[DFT-HSE06] Li3Nb4O12 (space group P1): high-frequency dielectric constant = 4.75, refractive index n = 2.18, optical anisotropy Δn = 0.109, sub-gap reflectivity R = 0.138, electronic part of the polarisability (αel) = 28.6 Å³ per formula unit
[DFT-r2SCAN] Li6RuH8 (space group Fm-3m): mean Li Bader volume = 3.4 Å3, mean Ru Bader volume = 17.9 Å3, mean H Bader volume = 10.9 Å3
[DFT-r2SCAN] Y3Mg3IrPt2 (space group P-62m) (remark: metallic, and in good metals electrons carry most of the heat): K/G = 2.96, longitudinal wave velocity = 4.08 km s⁻¹, shear-wave speed cs = 1.97 km s⁻¹, Debye velocity = 2.21 km s⁻¹, Debye temperature = 238 K, glass limit of κ_lat = 0.58 W/m·K
[DFT-r2SCAN] Ba2CrUS6 (space group C2/m): magnitude of the Cr quadrupole coupling constant = 0.606 MHz, highest ν_NQR(Cr) = 0.305 MHz